Simulation summary

r²SCAN gives RbLi(NO3)2 [Cm] a net moment of 0.00 μB/formula unit. rVV10 gives CrSe2 [R-3m] (remark: another spin order may be lower) a net moment of 2.21 μB/formula unit.